Computed values

The (121) facet of manganese scandium gallium sulfide (MnScGaS<sub>4</sub>) in Pnma was studied in r2SCAN, where its VBM depth below vacuum equals 5.8 eV.

The (101) surface of AgFe(SO4)2 in C2/m (ending in O over O and 2 O, from the bulk band edges) was studied in r²SCAN+U, where its VBM depth below vacuum equals 7.4 eV.

Within HSE06, the (100) facet of barium hafnium titanium oxide (Ba<sub>8</sub>HfTi<sub>7</sub>O<sub>24</sub>) in I4mm (Ba<sub>8</sub>O<sub>8</sub>-terminated, with HfTi<sub>7</sub>O<sub>16</sub> beneath, from the bulk band edges) is found to have a VBM depth below vacuum of 3.7 eV.

Within r2SCAN, the (100) facet of aluminum vanadium oxide (AlV<sub>3</sub>O<sub>9</sub>) in C2/c (terminated by a half-occupied layer of Al, with O beneath, from the bulk band edges) is found to have a VBM depth below vacuum of 8.5 eV.

Within r2SCAN, the (110) surface of KSb4F13 in I-4 (ending in half a plane of K over F, from the bulk band edges) is found to have a VBM depth below vacuum of 7.6 eV.

The (010) facet of kagome-staircase Ni<sub>3</sub>V<sub>2</sub>O<sub>8</sub> (terminated by a half-occupied layer of O, with NiVO<sub>2</sub> beneath, from the bulk band edges) was studied in HSE06, where its VBM depth below vacuum equals 8.7 eV.

Within r2SCAN, the (101) facet of chalcopyrite MgSnP<sub>2</sub> (terminated by a half-occupied layer of P, with Mg, P and Sn beneath, from the bulk band edges) is found to have a VBM depth below vacuum of 5.0 eV.

Within HSE06, the (001) surface of Y2Se3 in Fddd (ending in YSe2 over Y2Se2, from the bulk band edges) is found to have a VBM depth below vacuum of 5.6 eV.

Within r2SCAN, the (010) surface of Cs3Ga3Te2S4 in C2/c is found to have a VBM depth below vacuum of 4.7 eV.

Within HSE06, the (111) surface of ZnSc2O4 in Fd-3m (ending in half a plane of Sc over Zn, from the bulk band edges) is found to have a VBM depth below vacuum of 5.1 eV.

The (11-20) facet of LuTeH in P-6m2 (7.7 Å film) was studied in SCAN+rVV10, where its VBM depth below vacuum equals 5.2 eV.

The (100) facet of Cu<sub>2</sub>GeSSe<sub>2</sub> in Cmc2<sub>1</sub> (17.3 Å film) was studied in PBEsol, where its VBM depth below vacuum equals 4.8 eV.

The (110) surface of ZnMnSnO4 in P4122 was studied in r²SCAN+U, where its VBM depth below vacuum equals 5.5 eV.

Within r²SCAN+U, the (101) surface of MnCrGeO6 in P42nm (ending in O over Ge, O, O and Mn, from the bulk band edges) is found to have a VBM depth below vacuum of 7.8 eV.

Within HSE06, the (100) surface of Si2ON2 in Cmc21 (ending in half a plane of O over Si, from the bulk band edges) is found to have a VBM depth below vacuum of 11.3 eV.

A nanosheet of bismuth selenide (BiSe<sub>2</sub>) in C2/m (3 layers) was studied in LAK, where its VBM depth below vacuum equals 5.0 eV.